Computed values

Q: What does HSE06 give for tetragonal molybdenum monoboride?
A: The unit cell volume is 162.2 Å³ and the number of atoms in the cell is 16.

Q: What does r2SCAN give for Sc4CoRu3 (I4/mmm)?
A: The unit cell volume (Z = 2) is 258.7 Å³.